Calculated properties

Task: estimate the r2SCAN result for Sc3PtGa3Ge2 [P-62m].
Answer: n(Ga 4p) per atom summed over filled states 2.3, mean energy of the filled gallium 4p states measured from the Fermi level -4.49 eV, n(Ge 4s) per atom summed over filled states 1.3, mean energy of the filled germanium 4s states measured from the Fermi level -9.63 eV, n(Ge 4p) per atom summed over filled states 3.1 and mean energy of the filled germanium 4p states measured from the Fermi level -3.74 eV

Q: What does r2SCAN with HSE06 band edges give for sulfur on the oxygen site (S_O) in TlHCO2 [Pnna] (host decomposition products as atomic reservoirs) (remark: further charges may be stable)?
A: The formation energy in the +1 charge state with the Fermi level at the valence band maximum is 0.07 eV and the formation energy in the 0 charge state with the Fermi level at the valence band maximum is 0.99 eV.

Task: estimate the r2SCAN+rVV10 result for C13H7ClF3NO2S [P-1].
Answer: m*_DOS (electrons) 11 m₀, Nc at 300 K 9.3e+20 cm⁻³, energy separation to the next conduction band 0.07 eV, effective hole mass 10 m₀, effective hole mass for density of states calculations 6.0 m₀ and Nv at 300 K 3.7e+20 cm⁻³

Q: What does PBEsol give for ScHfZnCd [P4mm]?
A: The lowest zone-centre optic mode frequency (negative when imaginary) is 102.7 cm⁻¹, the phonon-limited in-plane resistivity ρab at 300 K is 49.86 uOhm cm, the phonon-limited resistivity along the c axis at 300 K is 45.05 uOhm cm, the electron-phonon interaction constant lambda is 0.346 and the electronic mean free path at T = 300 K is 4.208 nm.

Task: estimate the r2SCAN result for Y3Si2O6Cl5 [C2/m].
Answer: enthalpy of formation -3.08 eV/atom

Q: What does r2SCAN give for trirutile ZnTa2O6?
A: The lowest zone-centre optic mode frequency (negative when imaginary) is 28.61 cm⁻¹, the average high-frequency dielectric constant is 5.095, the isotropically averaged refractive index n(λ → ∞) is 2.257 and the birefringence (ne − no) is 0.079.

Task: estimate the r2SCAN result for Sc8CTe3S3 [R-3m].
Answer: average interband ε₂ between 800 and 2500 nm 21

Q: What does r2SCAN+rVV10 give for Ba2CaP2 [P2_1/c]?
A: The K0 is 36 GPa.